{"compound": "Li2PdO2", "space_group": "#71", "method": "GGA-PBEsol", "cell volume V (10 atoms) [Å³]": 102.4, "volume per atom [Å³]": 10.24}
{"compound": "In5GaP5As", "space_group": "#25", "method": "GFN1-xTB (tight binding)", "cell volume V (Z = 1) [Å³]": 310.7}
{"compound": "SnSi4Ge2C", "space_group": "#8", "method": "r²SCAN", "cell volume V [Å³]": 307.1, "number of formula units Z": 2}
{"compound": "rubidium hexachlorotellurate(IV)", "space_group": "#87", "method": "vdW-DF3-opt1", "cell volume V (Z = 2) [Å³]": 512.7, "volume per atom [Å³]": 28.48}